Simulation summary

Crystal & Method & Remark & Result \\
\hline
Ge(100) [Fd$\bar{3}$m] on top of KLaTe$_2$(01$\bar{1}$2) [R$\bar{3}$m] & r2SCAN+rVV10 & - & ideal work of separation (W$_{sep}$) 1.01 J/m2; minimum distance across the interface d$_{min}$ 2.62 Å; interface dipole potential -0.05 eV \\
SmRh(111) [Pm$\bar{3}$m] on top of B(10$\bar{1}$1) [R$\bar{3}$m] & r2SCAN+rVV10 & this method failed a lab check: work of separation & ideal work of separation (W$_{sep}$) 4.14 J/m2 \\